When PtSn2HfS8 (C2/m) is calculated with DFT-HSE06, the unit cell volume is 546.0 Å³ and the number of formula units Z is 2.
When cubic perovskite CdCsBr3 is calculated with DFT-r2SCAN, the unit cell volume (5 atoms) is 170.2 Å³.
When ordered Hf0.75Ti0.25RhAs (P-43m) is calculated with DFT-HSE06, the unit cell volume (12 atoms) is 214.1 Å³.
We ran DFT-r2SCAN on Ta7LaO19 (P-6c2) and found that its unit cell volume (Z = 2) is 676.1 Å³.
When NbMoPt6 (P-6m2) is calculated with DFT-r2SCAN, the unit cell volume (8 atoms) is 123.6 Å³ and the volume per atom is 15.45 Å³.
When Pa2IrAl3 (P63/mmc) is calculated with DFT-r2SCAN, the unit cell volume (12 atoms) is 224.5 Å³.
We ran DFT (LDA) on CaZn2In (P4/mmm) and found that its unit cell volume is 79.44 Å³ and its number of formula units Z is 1.
We ran DFT-PBEsol on InBa2O3Cl (P4/nmm) and found that its unit cell volume is 263.9 Å³, its number of formula units Z is 2 and its volume per atom is 18.85 Å³.
We ran DFT-r2SCAN on Mg2SbO6As (Cmcm) and found that its unit cell volume (Z = 4) is 518.4 Å³ and its volume per atom is 12.96 Å³.
We ran DFT-r2SCAN on GaNi2Ca (Pmma) and found that its unit cell volume is 132.1 Å³ and its number of formula units Z is 2.
We ran PET-OMat-S (machine-learned potential) on PbCd3SeTe3 (P3m1) and found that its unit cell volume (8 atoms) is 298.0 Å³.
When TaAuCu15Gd7O32 (P1) is calculated with r2SCAN+U, the unit cell volume (Z = 1) is 621.0 Å³ and the volume per atom is 11.09 Å³.
We ran PET-OMAD-S (machine-learned potential) on InTaS2 (P-6m2) and found that its unit cell volume (4 atoms) is 80.52 Å³.
When Cs3BrI2 (Cmmm) is calculated with MACE-MPA-0 (machine-learned potential), the unit cell volume (Z = 2) is 575.9 Å³ and the volume per atom is 47.99 Å³.
We ran EAM (force field) on PdCuAu (P2/m) (remark: doubtful: it relaxed to a cell whose proportions differ from the given one's by over 8%) and found that its unit cell volume (6 atoms) is 88.21 Å³.
When Ni9LaSr2 (R-3m) is calculated with DFT-r2SCAN, the unit cell volume (hexagonal axes, 36 atoms) is 550.1 Å³.
When Ga4In3As7 (R3m) is calculated with DFT-PBEsol, the unit cell volume (hexagonal axes) is 1051 Å³, the number of formula units Z is 3 and the volume per atom is 25.02 Å³.
When MnCo4Fe (P6/mmm) is calculated with DFT-r2SCAN (remark: doubtful), the unit cell volume is 70.21 Å³ and the number of formula units Z is 1.
We ran TM on MoGaSb (I4mm) and found that its unit cell volume is 101.2 Å³ and its number of atoms in the cell is 6.
We ran DFT-HSE06 on Sr3Al3TaSi2O14 (P321) and found that its unit cell volume is 294.6 Å³ and its number of formula units Z is 1.
When SrAl2Se4 (Cccm) is calculated with DFT-PBEsol, the unit cell volume is 728.4 Å³ and the number of formula units Z is 4.
We ran DFT-PBEsol on Zn2Pb3SeSTe3 (Cm) and found that its unit cell volume is 608.1 Å³ and its number of atoms in the cell is 20.
When Au2SO4 (Fddd) is calculated with r2SCAN+D4, the unit cell volume is 904.9 Å³, the number of formula units Z is 8 and the volume per atom is 16.16 Å³.
When TlTaF6 (R-3m) is calculated with DFT-r2SCAN, the unit cell volume (hexagonal axes, 24 atoms) is 411.6 Å³ and the volume per atom is 17.15 Å³.
When CaO3 (Aea2) is calculated with r2SCAN+U+rVV10, the unit cell volume is 189.8 Å³ and the number of formula units Z is 4.
We ran PET-OMat-S (machine-learned potential) on WZn6TeN8 (Pm) and found that its unit cell volume (Z = 1) is 204.9 Å³.
When AuScO2 (R-3m) is calculated with PET-OMat-S (machine-learned potential), the unit cell volume (hexagonal axes, 12 atoms) is 170.3 Å³ and the volume per atom is 14.20 Å³.
When Co2LaMgP2 (P-3m1) is calculated with BEEF-vdW, the unit cell volume is 95.41 Å³ and the number of atoms in the cell is 6.
When NbRhO4 (Cmmm) is calculated with DFT (LDA), the unit cell volume is 131.0 Å³ and the number of formula units Z is 2.
We ran vdW-DF-cx on Zn5CdS4Te2 (R3) and found that its unit cell volume (hexagonal axes) is 828.1 Å³, its number of formula units Z is 3 and its volume per atom is 23.00 Å³.
We ran PET-OMat-S (machine-learned potential) on ordered Cd0.4Hg0.4Zn0.2Te (R3m) and found that its unit cell volume (hexagonal axes) is 1057 Å³ and its number of atoms in the cell is 30.
We ran DFT (LDA) on stishovite (SiO2) (P42/mnm) and found that its unit cell volume is 46.32 Å³ and its number of atoms in the cell is 6.